formula & symmetry & theory & result \\
\hline
Ba$_2$CuSn$_3$ & Fmmm & r2SCAN+rVV10 & unit-cell volume 1545 Å³; number of atoms in the cell 48 \\
Sr$_4$Sb$_2$S & I4/mmm & DFT (r2SCAN) & unit cell volume (Z = 2) 517.2 Å³; volume per atom 36.94 Å³ \\